Simulation summary

Q: What does HSE06 give for a (001) slab of double perovskite LiLa₂ReO₆ (2 O termination above LiRe, from the bulk band edges)?
A: The surface electron affinity is 4.63 eV.

Task: estimate the G0W0 from r2SCAN result for tetragonal Cs₂RbBaBi₄O₁₂ (P4/mmm).
Answer: narrowing of the bands at the Fermi level by G0W0 from r2SCAN -23 %, occupied bandwidth by G0W0 from r2SCAN 12.23 eV and quasiparticle weight Z at the Fermi level by G0W0 from r2SCAN 0.60